DFT results

With Boltzmann equation in the hybrid HSE06, we obtain for ordered Mg₀.₇₅Cd₀.₂₅O (space group Pmn2₁) a share of the lattice thermal conductivity that is tunnelling between modes at 300 K by the Boltzmann equation in HSE06 of 1.36 %, a ratio of the best direction's lattice thermal conductivity to the worst's at 300 K by the Boltzmann equation in HSE06 of 1.26, a lattice thermal conductivity in its worst direction at 300 K by the Boltzmann equation in HSE06 of 20.47 W/(m K), a mean width of the phonons, as a share of their frequency, at 300 K by the Boltzmann equation in HSE06 of 0.71 % and a mean lattice thermal conductivity in HSE06 at 300 K of 22.7 W/(m K).